DFT results

* Rh3SnB (P4/mbm, tetragonal): r2SCAN meta-GGA energy above hull 0.0 meV/atom, cohesive energy 5.61 eV/atom, states at Fermi level 0.17 per eV per atom, unenhanced Sommerfeld coefficient 1.95 mJ/(mol K²), density 10.46 g/cm³, formation energy with spin-orbit coupling -0.447 eV/atom
* Y4SnTe3 (I4/mmm, tetragonal): r2SCAN+rVV10 energy above hull 0.0 meV/atom, cohesive energy 5.01 eV/atom, states at Fermi level 0.39 per eV per atom, unenhanced Sommerfeld coefficient 7.28 mJ/(mol K²), density 6.08 g/cm³, formation energy with spin-orbit coupling -1.459 eV/atom
* Fe3Ni13 (Amm2, orthorhombic): r2SCAN meta-GGA energy above hull 75 meV/atom, cohesive energy 4.68 eV/atom, states at Fermi level 0.93 per eV per atom, unenhanced Sommerfeld coefficient 34.9 mJ/(mol K²), density 8.96 g/cm³
* ZrAuInGa (Pmmm, orthorhombic): r2SCAN meta-GGA energy above hull 72 meV/atom, cohesive energy 4.08 eV/atom, states at Fermi level 0.31 per eV per atom, unenhanced Sommerfeld coefficient 2.96 mJ/(mol K²), density 10.29 g/cm³, formation energy with spin-orbit coupling -0.500 eV/atom
* BaPtSb2 (Cmcm): r2SCAN+rVV10 energy above hull 0.0 meV/atom, cohesive energy 4.43 eV/atom, states at Fermi level 0.32 per eV per atom, unenhanced Sommerfeld coefficient 3.04 mJ/(mol K²), density 8.59 g/cm³, formation energy with spin-orbit coupling -0.931 eV/atom
* LiReBr6 (C2/m, monoclinic): r2SCAN+rVV10 energy above hull 39 meV/atom, cohesive energy 2.98 eV/atom, states at Fermi level 0.45 per eV per atom, unenhanced Sommerfeld coefficient 8.40 mJ/(mol K²), density 5.15 g/cm³, formation energy with spin-orbit coupling -0.667 eV/atom
* Pt3Ag5 (C2/m, monoclinic): r2SCAN meta-GGA energy above hull 43 meV/atom, cohesive energy 3.94 eV/atom, states at Fermi level 0.56 per eV per atom, unenhanced Sommerfeld coefficient 10.48 mJ/(mol K²), density 14.27 g/cm³, formation energy with spin-orbit coupling -0.013 eV/atom
* BaNiSe2 (P4/nmm, tetragonal): r2SCAN meta-GGA energy above hull 35 meV/atom, cohesive energy 4.27 eV/atom, states at Fermi level 0.26 per eV per atom, unenhanced Sommerfeld coefficient 2.40 mJ/(mol K²), density 5.84 g/cm³
* YCoC (P42/mmc): r2SCAN meta-GGA energy above hull 0.0 meV/atom, cohesive energy 5.86 eV/atom, states at Fermi level 0.24 per eV per atom, unenhanced Sommerfeld coefficient 1.68 mJ/(mol K²), density 5.79 g/cm³ [experiment: Sommerfeld coefficient = 14.01 mJ/(mol K²)]
* LaFe4Si (Cmmm, orthorhombic): r2SCAN meta-GGA energy above hull 144 meV/atom, cohesive energy 4.67 eV/atom, states at Fermi level 0.57 per eV per atom, unenhanced Sommerfeld coefficient 8.10 mJ/(mol K²), density 6.95 g/cm³
* LiYPd2P2 (P-3m1, trigonal): r2SCAN meta-GGA energy above hull 33 meV/atom, cohesive energy 4.48 eV/atom, states at Fermi level 0.39 per eV per atom, unenhanced Sommerfeld coefficient 5.46 mJ/(mol K²), density 6.44 g/cm³
* WCr2Ni9 (P4/mmm, tetragonal): r2SCAN meta-GGA energy above hull 40 meV/atom, cohesive energy 4.72 eV/atom, states at Fermi level 0.82 per eV per atom, unenhanced Sommerfeld coefficient 23.3 mJ/(mol K²), density 9.99 g/cm³, formation energy with spin-orbit coupling 0.015 eV/atom
* Eu2Pd2In (C2/c, monoclinic): r2SCAN meta-GGA energy above hull 0.0 meV/atom, cohesive energy 3.76 eV/atom, states at Fermi level 0.65 per eV per atom, unenhanced Sommerfeld coefficient 7.60 mJ/(mol K²), density 8.69 g/cm³
* Ce3Pm4SmN8 (R-3m): r2SCAN meta-GGA energy above hull 0.0 meV/atom, states at Fermi level 0.46 per eV per atom, unenhanced Sommerfeld coefficient 17.3 mJ/(mol K²), density 8.00 g/cm³, net moment without the 4f moments of Pm and Sm 0.00 μB per formula unit
* MgPt4Ge2 (P42/mnm, tetragonal): r2SCAN meta-GGA energy above hull 169 meV/atom, cohesive energy 5.05 eV/atom, states at Fermi level 0.49 per eV per atom, unenhanced Sommerfeld coefficient 8.12 mJ/(mol K²), density 13.38 g/cm³, formation energy with spin-orbit coupling -0.422 eV/atom
* CaCu3Zn2 (Cmcm, orthorhombic): r2SCAN meta-GGA energy above hull 43 meV/atom, cohesive energy 2.94 eV/atom, states at Fermi level 0.41 per eV per atom, unenhanced Sommerfeld coefficient 5.88 mJ/(mol K²), density 6.09 g/cm³